Computed values

TlC3H2Se (space group P-1) by DFT-HSE06 -> clamped-ion dielectric permittivity ε(∞) 5.78, refraction index 2.40, birefringence δ 0.132, sub-bandgap reflectance 0.170, α_e 16.2 Å³ per formula unit
Tl₂Cu₂ZrS₄ (space group C2/m) by r2SCAN shifted to the HSE06 gap -> long-wavelength limit of the optical refractive index n_∞ 3.06, clamped-ion dielectric permittivity ε(∞) 9.39, 589 nm refractive index 3.56, Δn (long-wavelength limit) 0.284, birefringence at 589 nm 0.622, lowest photon energy with direct absorption coefficient α_dir ≥ 1 μm⁻¹ 1.15 eV
C₈H₆Cd₂I₄N₄ (space group P2₁/c) by r2SCAN+rVV10 -> electron effective mass m* (in-plane) 11 m₀, DOS effective mass m_d* of the conduction band 9.3 m₀, electron effective density of states (Nc) at 300 K 7.2e+20 per cm³, energy separation to the next conduction band 0.00 eV, hole effective mass 4.3 m₀, hole mass m_h along the layers 3.0 m₀
ordered Cd₀.₂₅Zn₀.₇₅Se (space group P4̄3m), H interstitial by DD-RSH-CAM -> (+1/−1) level relative to the valence band maximum 2.08 eV, (+1/−1) level's depth below the conduction band minimum 0.63 eV
Al₉Sb₇Te₃ (space group Cm) by r2SCAN+rVV10 -> cell volume per atom 31 Å^3/atom
Fm-3m CaS(100) on Pnma Sb2S3(100) by r2SCAN+rVV10 -> ideal work of separation 0.278 J/m^2, shortest distance across the interface 3.08 Å, potential step due to the interface dipole -0.0620 eV
La₂NiP (space group Cmcm) by r2SCAN+rVV10 -> zz component of the Ni electric-field-gradient tensor in its principal axis system 3.44 ×10²¹ V/m², (V_xx − V_yy)/V_zz at the Ni site 0.63, abs(C_Q) for Ni 13.5 MHz, highest nuclear quadrupole resonance frequency of nickel 7.16 MHz, zz component of the P electric-field-gradient tensor in its principal axis system 0.66 ×10²¹ V/m², (V_xx − V_yy)/V_zz at the P site 0.25
ZnIn₂VO₆ (space group P1), for T = 300 K by r2SCAN+U -> a-axis lattice thermal conductivity 5.8 W/mK, κ_L along b 6.0 W/mK, lattice thermal conductivity along the c axis 5.8 W/mK
SrVF₆ (space group Fm3̄m) by PET-OMat-S (machine-learned potential) -> compression modulus 49 GPa
amorphous calcium-magnesium-silicon-oxygen (10 at.% Ca, 10 at.% Mg, 20 at.% Si and 60 at.% O), Cr substitutional on Mg, mean across sites by DFT-r2SCAN (remark: the same calculation in HSE06 failed its lab check; a learned potential made the glass) -> (+3/+2) level relative to the valence band maximum -0.68 eV, (+2/+1) level relative to the valence band maximum 0.34 eV, (+1/0) level relative to the valence band maximum 2.31 eV, (0/−1) level relative to the valence band maximum 4.26 eV, (+3/+1) level relative to the valence band maximum -0.17 eV
Ti6Ta2Co17Al6Si (space group Fm-3m) by DFT-r2SCAN -> compression modulus 197 GPa
ordered HfSe₁.₅S₁.₅ (space group Pm) by r2SCAN+rVV10 and r2SCAN -> C11 96.2 GPa, C12 22.5 GPa, C13 13.2 GPa, C22 147 GPa, C23 16.0 GPa, C33 47.3 GPa